| Compound | Space group | Functional | Result |
|---|---|---|---|
| rock-salt InN | Fm-3m | LAK | volume of the unit cell 104.1 Å³; number of formula units Z 4 |
| rhombohedral BaSiF6 (barium silicofluoride) | R-3, #148 | HSE | volume of the unit cell (hexagonal axes, 24 atoms) 359.4 Å³ |